Within PBEsol0, Ga₄Al₄Te₃SeS₄ [P3m1] (-4.5% uniaxial strain parallel to [112̄0]) is found to have a theoretical bandgap energy of 1.72 eV.

Within r²SCAN, Ca7Cd3N2 [Cmmm] is found to have a theoretical bandgap energy of 0.00 eV.

Within r²SCAN, BaCuTiS3 [Cmcm] is found to have a theoretical bandgap energy of 0.34 eV.

TiNbWAl [P4mm] (pressurized to 5 GPa) was studied in r²SCAN, where its theoretical bandgap energy equals 0.00 eV.

AuCrF₇ [P2₁] was studied in r²SCAN+U+rVV10, where its theoretical bandgap energy equals 1.72 eV.

ZrAl₂ [P6/mmm] (-1.5% uniaxial strain parallel to [11̄00]) was studied in WC, where its theoretical bandgap energy equals 0.00 eV. When unstrained ZrAl2 (P63/mmc) is measured, the band gap is 0 eV (a metal, no gap).

Pt₃Ge [Pm3̄m] (fixed Ni₃Ge cell) was studied in PBEsol+SOC, where its theoretical bandgap energy equals 0.00 eV.

Te₂SeSO₈ [Cm] was studied in HSE06, where its theoretical bandgap energy equals 4.22 eV.

MgCd₂Hg₂Te₅ [R3m] (+2% (0001) biaxial strain, out-of-plane dimension fixed) was studied in LDA (remark: doubtful: the gap is so narrow that the bands may be crossed or inverted), where its theoretical bandgap energy equals 0.02 eV.

NaLi₂Ba₃SbBi₂ [Amm2] was studied in HSE06, where its theoretical bandgap energy equals 1.16 eV.

LiCuSc2Se4 [I-42m] was studied in sX-LDA, where its theoretical bandgap energy equals 2.64 eV.

Within r²SCAN+U+rVV10, Fe₂CrBr₈ [Cm] is found to have a theoretical bandgap energy of 1.02 eV.

SnC₂N₄ [Pn3̄m] was studied in GLLB-SC, where its theoretical bandgap energy equals 6.29 eV.

Within r²SCAN+rVV10, CuAgN2C2O2 [C2/m] is found to have a theoretical bandgap energy of 2.08 eV.

Li₄Sr₄Sb₃As [P6₃/mmc] was studied in HSE06, where its theoretical bandgap energy equals 1.50 eV.

GdAlH6 [R-3m] was studied in HSE06, where its theoretical bandgap energy equals 3.17 eV.